r²SCAN+rVV10 shifted to the HSE06 gap gives UHg2Cs2Te4 (P2/m) a refractive index at long wavelengths of 2.71, an electronic permittivity of 7.33, a refractive index at 589 nm of 3.46, a birefringence at long wavelengths of 0.498, a birefringence at 589 nm of 1.402 and an onset of direct absorption at 1 per μm of 1.94 eV.

hybrid DFT (HSE06) gives BiInCsH (P3m1) ((0001) biaxial strain, ε = +2%) (remark: doubtful) a theoretical smallest direct gap of 0.372 eV.

r²SCAN with HSE06 band edges gives TaTi in contact with Al2O3 (remark: a learned potential made the glass; doubtful) a hole barrier of 4.63 eV.

DFT (r2SCAN) gives SrCaZnAl (F-43m) an absorption of a small sphere in water (400 to 700 nm) of 25 μm²/μm³ and an absorption of a small sphere in water (700 to 1350 nm) of 9.0 μm²/μm³.

r²SCAN-L predicts that Pd6SbTe2 (I4mm) (P = 5 GPa) has a density of states within about 0.2 eV of the Fermi level of 0.552 states/eV per atom.

DFT (r2SCAN) predicts that RbSO4F (P-1) has a hole mass (at 19° from a) of 8.5 m_e and a hole mass (along [1−11]) of 12 m_e.

r²SCAN with HSE06 band edges predicts that interstitial Zr in BaZrN2 (P4/nmm) (remark: further charges may be stable) has a transition level above valence band (+4/+3) of 1.99 eV, a transition level below conduction band (+4/+3) of 0.08 eV, a transition level above valence band (+3/+2) of 2.02 eV, a transition level below conduction band (+3/+2) of 0.05 eV, a transition level above valence band (+2/+1) of 2.05 eV and a transition level below conduction band (+2/+1) of 0.02 eV.

MACE-MPA-0 (machine-learned potential) predicts that Mg3CaH4N4 (P2) has a lowest optical phonon at the zone centre (negative if imaginary) of 172.4 cm⁻¹.